First-principles data

1. monoclinic Ca₆Pd₂O (P2₁/c): r2SCAN meta-GGA E_hull 63 meV/atom, cohesive energy (E_coh) 3.64 eV/atom, total DOS at the Fermi energy 0.36 per eV per atom, unenhanced Sommerfeld coefficient γ 7.56 mJ/(mol K²), ρ 3.33 g/cc
2. orthorhombic MnFe₃Co (Imm2): PBEsol+DMFT Sommerfeld coefficient 38.225 mJ/(mol K²)